crystal; symmetry; system; theory; result
tetragonal YNi2RuB; P4/mmm; Mössbauer signal from 99Ru nuclei; r²SCAN; "Ru Mössbauer isomer shift with respect to ruthenium metal -0.28 mm/s; quadrupole coupling eQV_zz at the Ru site -0.64 mm/s; electric field gradient (EFG) Vzz at ruthenium nuclei -8.21 ×10²¹ V/m²; EFG asymmetry (Ru) 0.00"
monoclinic Cu5Te2S2; C2/m; -; r²SCAN; "Im ε_inter at ħω = 0.5 eV 20; Im ε_inter at ħω = 0.75 eV 17; Im ε_inter at ħω = 1 eV 11; Im ε_inter at ħω = 1.25 eV 7.1; Im ε_inter at ħω = 1.5 eV 11; Im ε_inter at ħω = 2 eV 12"
rhombohedral LiScSn2O6; R3; -; r²SCAN; static dielectric constant κ 13.7
trigonal Na2Ba6Mn2Ta2O17; P-3m1; -; r2SCAN+U; magnetic moment on the manganese atom 1.53 Bohr magnetons
rhombohedral ordered Ba0.5Sr0.5SeO4; R-3; -; r2SCAN shifted to the HSE06 gap; "absorption threshold for vertical transitions at α = 1 μm⁻¹ 6.62 eV; calculated absorption threshold measured from the band-gap energy 0.55 eV; absorption threshold for vertical transitions at α = 10 μm⁻¹ 7.06 eV; direct absorption coefficient at 589 nm 0.00 per μm; ideal solar cell efficiency η (thickness L = 0.5 μm, direct absorption) 0.0 %"
orthorhombic AgPdO2; Pmmm; lattice parameters set to AgCuO2 values; PBEsol+DMFT; "largest long-lived d-shell local moment in the paramagnetic state 0.018 Bohr magnetons; largest equal-time local magnetic moment of any d shell 0.861 Bohr magnetons; m*/m_band 1.013"
La6Ge2AsSe3; C2/m; -; r2SCAN+rVV10; "electric field gradient (EFG) Vzz at germanium nuclei 0.92 ×10²¹ V/m²; EFG asymmetry (Ge) 0.33; magnitude of e²qQ/h at the Ge site 4.38 MHz; highest NQR transition frequency for Ge 0.724 MHz; electric field gradient (EFG) Vzz at arsenic nuclei 1.65 ×10²¹ V/m²; EFG asymmetry (As) 0.58"
triclinic NaPu2F8; P-1; -; r2SCAN+U; "electric field gradient (EFG) Vzz at sodium nuclei -1.25 ×10²¹ V/m²; EFG asymmetry (Na) 0.33; magnitude of e²qQ/h at the Na site 3.15 MHz; highest NQR transition frequency for Na 1.61 MHz"
orthorhombic Ti5Pt6Zn; Immm; -; r²SCAN; formation energy from the elements -0.94 eV per atom
tetragonal Sc7Sn3N2; I4/mmm; -; r²SCAN; DOS at the Fermi level (SOC included) 0.52 per eV per atom
rhombohedral ZnRhF6; R-3; biaxially strained by +2.4% in the (0001) plane; HSE06; largest local spin magnetic moment μ_spin 0.797 Bohr magnetons
rhombohedral Ba6NiPdAu2; R3; -; r²SCAN; DOS at the Fermi level (SOC included) 0.49 per eV per atom